Simulation summary

PET-OMat-S+D3(BJ) (machine-learned potential) run on C3H6N8 (space group P-1) finished: volume of the conventional unit cell (34 atoms) = 296.8 Å³
PET-OMat-S (machine-learned potential) run on La9Fe2Sn3 (space group P-3m1) finished: volume of the conventional unit cell = 427.1 Å³, number of atoms in the cell = 14
hybrid DFT (HSE06) run on BaCu4As2 (space group R-3m) finished: volume of the conventional unit cell (hexagonal axes) = 383.0 Å³, number of formula units Z = 3
SevenNet-l3i5 (machine-learned potential) run on KBiO2 (space group P4mm, No. 99) (remark: doubtful: it relaxed to a cell whose proportions differ from the given one's by over 8%) finished: volume of the conventional unit cell = 77.40 Å³, number of atoms in the cell = 4, volume per atom = 19.35 Å³
DFT (r2SCAN) run on VMo5B4 (space group P4/m, No. 83) finished: volume of the conventional unit cell (10 atoms) = 110.8 Å³
DFT (r2SCAN) run on SrCu (space group R-3m, No. 166) finished: volume of the conventional unit cell (hexagonal axes, Z = 6) = 374.6 Å³
DFT (r2SCAN) run on Co2Pd3Si10 (space group I4/mmm, No. 139) finished: volume of the conventional unit cell = 431.4 Å³, number of atoms in the cell = 30
HSEsol+SOC run on Ti2Ta (space group Cmcm, No. 63) finished: volume of the conventional unit cell = 205.3 Å³, number of atoms in the cell = 12, volume per atom = 17.11 Å³
r2SCAN+rVV10 run on Li2CeCl6 (space group P-31c, No. 163) finished: volume of the conventional unit cell = 429.7 Å³, number of atoms in the cell = 18, volume per atom = 23.87 Å³
DFT-PBEsol run on Mg2ScSn (space group P4/mmm, No. 123) finished: volume of the conventional unit cell = 84.95 Å³, number of formula units Z = 1
hybrid DFT (HSE06) run on CdLaSn (space group P6_3/mmc, No. 194) finished: volume of the conventional unit cell (6 atoms) = 166.4 Å³, volume per atom = 27.74 Å³
DFT (r2SCAN) run on ScO2H (space group R-3m, No. 166) finished: volume of the conventional unit cell (hexagonal axes) = 120.0 Å³, number of formula units Z = 3
rev-vdW-DF2 run on TaWMo2Se8 (space group Imm2, No. 44) finished: volume of the conventional unit cell (24 atoms) = 500.7 Å³
SevenNet-l3i5 (machine-learned potential) run on LuYIr6B4 (space group P6/mmm, No. 191) finished: volume of the conventional unit cell = 162.5 Å³, number of atoms in the cell = 12
DFT-PBEsol run on DyAlO3 (space group R-3c, No. 167) finished: volume of the conventional unit cell (hexagonal axes) = 302.3 Å³, number of atoms in the cell = 30, volume per atom = 10.08 Å³
DFT (r2SCAN) run on NaCl3 (space group R-3m, No. 166) finished: volume of the conventional unit cell (hexagonal axes) = 346.4 Å³, number of formula units Z = 3
PET-OMat-S (machine-learned potential) run on CuSnO2 (space group Imma, No. 74) finished: volume of the conventional unit cell = 296.1 Å³, number of atoms in the cell = 16, volume per atom = 18.51 Å³
MACE-MPA-0 (machine-learned potential) run on Ta2CuAl3 (space group R-3m, No. 166) finished: volume of the conventional unit cell (hexagonal axes, Z = 3) = 270.1 Å³
rev-vdW-DF2 run on TiSi5C5Sn (space group P3m1) finished: volume of the conventional unit cell = 148.7 Å³, number of atoms in the cell = 12
r2SCAN+rVV10 run on Cd3In2S6 (space group R3) finished: volume of the conventional unit cell (hexagonal axes) = 847.4 Å³, number of atoms in the cell = 33, volume per atom = 25.68 Å³
DFT (r2SCAN) run on Hf16Ni31Al16Pb (space group I-4m2, No. 119) finished: volume of the conventional unit cell (128 atoms) = 1797 Å³, volume per atom = 14.04 Å³
DFT-PBEsol run on CsGaOSe (space group Pmm2, No. 25) finished: volume of the conventional unit cell (4 atoms) = 99.87 Å³
DFT (r2SCAN) run on TaRuSi (space group Pnma, No. 62) finished: volume of the conventional unit cell (Z = 4) = 175.1 Å³
r2SCAN+rVV10 run on TlDySe2 (space group R-3m, No. 166) finished: volume of the conventional unit cell (hexagonal axes) = 340.4 Å³, number of formula units Z = 3